Calculated properties

r²SCAN predicts that Sr3Ir2O7 in I4/mmm has a mean-field ordering temperature of 355 K, a paramagnetic Curie temperature θ$_{p}$ of 335 K and a magnon bandwidth W of 650 meV. Experiment gives Sr3Ir2O7 (phase not stated) a Curie-Weiss temperature of -17 K (single crystal, in the basal plane, Curie-Weiss fit at 7 T). r2SCAN+U predicts that Sr2Cu(BO3)2 in C2/m has a mean-field ordering temperature of 130 K, a paramagnetic Curie temperature θ$_{p}$ of -130 K, a magnon bandwidth W of 67 meV and a maximum spin wave speed c$_{max}$ of 51 km s⁻¹. r²SCAN predicts that Sr$_{7}$Ir$_{4}$O$_{19}$ in P$\bar{1}$, triclinic has a mean-field ordering temperature of 265 K, a paramagnetic Curie temperature θ$_{p}$ of -284 K, a magnon bandwidth W of 59 meV and a maximum spin wave speed c$_{max}$ of 21 km s⁻¹. r²SCAN gives K2Os3WO12 in Cm a mean-field ordering temperature of 546 K, a paramagnetic Curie temperature θ$_{p}$ of -456 K, a magnon bandwidth W of 155 meV, a maximum spin wave speed c$_{max}$ of 35 km s⁻¹ and a magnon velocity (minimum) of 12 km s⁻¹. r2SCAN+U gives natrochalcite (NaCu$_{2}$H$_{3}$S$_{2}$O$_{10}$) a mean-field ordering temperature of 2.1 K, a paramagnetic Curie temperature θ$_{p}$ of 0.43 K, a magnon bandwidth W of 1.5 meV, a maximum spin wave speed c$_{max}$ of 0.52 km s⁻¹ and a magnon velocity (minimum) of 0.05 km s⁻¹. r2SCAN+U gives Ba$_{2}$LaWO$_{6}$ in P2$_{1}$/c, monoclinic a mean-field ordering temperature of 9.7 K and a paramagnetic Curie temperature θ$_{p}$ of 9.7 K. r²SCAN gives La2CuNiO6 in R-3 a mean-field ordering temperature of 463 K and a magnon bandwidth W of 643 meV. r2SCAN+U+rVV10 predicts that CoTa2F12 in P-1 has a mean-field ordering temperature of 0.43 K and a paramagnetic Curie temperature θ$_{p}$ of 0.43 K. r²SCAN gives Sc$_{2}$CoP in Amm2, orthorhombic a mean-field ordering temperature of 432 K, a paramagnetic Curie temperature θ$_{p}$ of 315 K, a magnon bandwidth W of 300 meV and a maximum spin wave speed c$_{max}$ of 36 km s⁻¹. r²SCAN gives V$_{8}$Fe in I4/mmm, tetragonal a mean-field ordering temperature of 465 K, a paramagnetic Curie temperature θ$_{p}$ of -667 K and a magnon bandwidth W of 498 meV. r²SCAN gives Sc5MgSn3 in P63/mcm a mean-field ordering temperature of 611 K, a paramagnetic Curie temperature θ$_{p}$ of 611 K and a magnon bandwidth W of 457 meV.